r2SCAN+rVV10 run on beta-TaON in P21/c finished: total spin moment = 0.00 μB/formula unit